Computed values

Q: What does r2SCAN+rVV10 give for ordered Sr0.625Ca0.375Te (R-3m) (600 K)?
A: The ω at 50% κ_ph accumulation is 48 1/cm and the ω at 90% κ_ph accumulation is 90 1/cm.

Task: estimate the r2SCAN result for BaLaCuO4 (I4mm) (at 300 K).
Answer: ω at 50% κ_ph accumulation 51 1/cm and ω at 90% κ_ph accumulation 253 1/cm

Q: What does r2SCAN+rVV10 give for CdSiSb2 (I-42d) (600 K)?
A: The ω at 50% κ_ph accumulation is 26 1/cm and the ω at 90% κ_ph accumulation is 91 1/cm.

Q: What does r2SCAN give for PrBi2O4Br (P4/mmm) (300 K)?
A: The ω at 50% κ_ph accumulation is 54 1/cm and the ω at 90% κ_ph accumulation is 253 1/cm.